Simulation summary

## MnFe2O4 in P2/m
r2SCAN+U results
total spin moment: 5.00 μB per formula unit

## manganese germanium diphosphide chalcopyrite
revTPSS results
remark: in its own antiferromagnetic order
total spin moment: 0.00 μB per formula unit

## Os2AlSi in No. 225
DFT-PBEsol results
total spin moment: 0.00 μB per formula unit

## Mo6ReMn in No. 139
DFT-r2SCAN results
total spin moment: 2.20 μB per formula unit